Simulation summary

Within SevenNet-l3i5 (machine-learned potential), Cu2La3 in I4/mmm (remark: doubtful: it relaxed to a cell whose proportions differ from the given one's by over 8%) is found to have an incompressibility of 43 GPa.

Ga2AgSc5 in I4/mcm was studied in r2SCAN, where its incompressibility equals 75 GPa.

Sn2Au in Pnnm was studied in r2SCAN, where its incompressibility equals 70 GPa.

Within r2SCAN, In3La4 in I4/mmm is found to have an incompressibility of 43 GPa.

Within r2SCAN, GaPt6Mg in P4/mmm is found to have an incompressibility of 223 GPa.

In5La6Ca in Immm was studied in r2SCAN, where its incompressibility equals 45 GPa.

Within r2SCAN+rVV10, GaZn3AgSe5 in P1 is found to have an incompressibility of 64 GPa.

Within r2SCAN, ZrMn6Ge6 in P6/mmm is found to have an incompressibility of 145 GPa.

B2 ruthenium monoaluminide in Pm-3m was studied in vdW-DF2, where its incompressibility equals 176 GPa. In experiments on RuAl (Pm-3m), the bulk modulus is 208 GPa.

Within PBEsol, Ti2W3C2N3 in P-6m2 is found to have an incompressibility of 337 GPa.

Within r2SCAN+rVV10, Sr2Zn(OH)6 in P21/c is found to have an incompressibility of 67 GPa.

Within r2SCAN, NiCo3 in Pm-3m is found to have an incompressibility of 213 GPa.

Hf3SiN2 in P63/mmc was studied in r2SCAN, where its incompressibility equals 214 GPa.

Within r2SCAN, barium pyroarsenate in P-1 is found to have an incompressibility of 45 GPa.

Sc2SrSe4 in Pnma was studied in r2SCAN+rVV10, where its incompressibility equals 65 GPa.

ZnC2O4·2H2O in C2/c was studied in r2SCAN+rVV10, where its incompressibility equals 36 GPa.